At the r²SCAN level, Sc2Al [P63/mmc, #194] shows a nearest neighbours (Sc–Al) of 2.82 Å and a nearest neighbours (Sc–Sc) of 3.08 Å.
According to r²SCAN, Ba3Cu9Zn2 [Immm, #71] has a nearest neighbours (Cu–Zn) of 2.48 Å, a nearest neighbours (Cu–Cu) of 2.50 Å and a nearest neighbours (Ba–Cu) of 2.99 Å.
According to r²SCAN, Ag5AuZn6 [Immm] has a nearest neighbours (Ag–Zn) of 2.69 Å and a nearest neighbours (Au–Zn) of 2.69 Å.
According to r²SCAN, CaPaNi2P2 [P-3m1] has a nearest neighbours (Ni–P) of 2.26 Å, a nearest neighbours (Pa–Ni) of 2.82 Å and a nearest neighbours (Ca–P) of 3.01 Å.
According to r2SCAN+rVV10, K3PS4 [Pnma, #62] has a nearest neighbours (P–S) of 2.05 Å and a nearest neighbours (K–S) of 3.10 Å.
According to r²SCAN, LaTa7O19 [P-6c2] has a nearest neighbours (Ta–O) of 1.91 Å and a nearest neighbours (La–O) of 2.47 Å.
According to r²SCAN, CoSn4 [Fdd2] has a nearest neighbours (Co–Sn) of 2.48 Å.
At the r2SCAN+rVV10 level, C14H6CaCuN2O8 [P21/c, #14] shows a nearest neighbours (C–H) of 1.08 Å, a nearest neighbours (C–O) of 1.24 Å, a nearest neighbours (C–N) of 1.33 Å, a nearest neighbours (C–C) of 1.38 Å, a nearest neighbours (Cu–N) of 1.93 Å and a nearest neighbours (Ca–O) of 2.27 Å.